DFT results

Zr₂NiN₂ (space group No. 139) / DFT (r2SCAN) / shear modulus of elasticity 139 GPa / Young's modulus 349 GPa / Poisson's ratio σ 0.26 / density 7.41 g/cm³ / B 240 GPa / universal anisotropy index A^U 0.26